Calculated properties

formula & space group & theory & energy above the convex hull [meV/atom] & cohesive energy (E_coh) [eV per atom] & density [g/cc] & ΔHf (incl. SOC) [eV per atom] \\
\hline
MoO2IBr & Cc, no. 9 & r2SCAN+rVV10 & 23 & 4.26 & 4.73 & -1.333 \\